At the PET-OMat-S (machine-learned potential) level, ZnCdS2 (Pmc21) shows a volume of the conventional unit cell of 184.2 Å³, a number of formula units Z of 2 and a volume per atom of 23.03 Å³.
According to r2SCAN, LiCl (Pm-3n, No. 223) has a volume of the conventional unit cell of 306.8 Å³, a number of formula units Z of 6 and a volume per atom of 25.57 Å³.
According to PBEsol, Mg₄Pb₃S₆Se (R3m, No. 160) has a volume of the unit cell (hexagonal axes, 42 atoms) of 1150 Å³.
According to r2SCAN, HfZr₂N₄ (Pnma, No. 62) has a unit-cell volume of 354.8 Å³ and a number of atoms in the cell of 28.
According to HSE06, Ba₂BiO₂(AsO₄) (Cmc2₁, No. 36) has a volume of the conventional unit cell of 768.0 Å³, a number of formula units Z of 4 and a volume per atom of 19.20 Å³.
According to PBE, LuCu₂Si₂ (I4/mmm, No. 139) has a unit cell volume of 153.6 Å³ and a number of atoms in the cell of 10.
According to PBEsol, HoTaC2 (R-3m) has a unit-cell volume (hexagonal axes) of 152.3 Å³, a number of formula units Z of 3 and a volume per atom of 12.69 Å³.
At the MACE-MPA-0 (machine-learned potential) level, Hf₃Cu₂Al₇ (R-3m, No. 166) shows a volume of the conventional unit cell (hexagonal axes) of 587.6 Å³ and a number of atoms in the cell of 36.
According to SevenNet-0 (machine-learned potential), zinc-blende GaN (F-43m) has a cell volume of 93.93 Å³ and a number of atoms in the cell of 8.
According to rev-vdW-DF2, NbSnS₄ (C2/m, No. 12) has a volume of the unit cell of 259.3 Å³, a number of atoms in the cell of 12 and a volume per atom of 21.60 Å³.
At the r²SCAN+rVV10 level, AuSn2SeS3 (R-3m) shows a unit cell volume (hexagonal axes) of 1057 Å³ and a number of formula units Z of 6.
At the r2SCAN level, SrLa₄H₁₀ (R-3m, No. 166) shows a unit cell volume (hexagonal axes, 45 atoms) of 693.9 Å³ and a volume per atom of 15.42 Å³.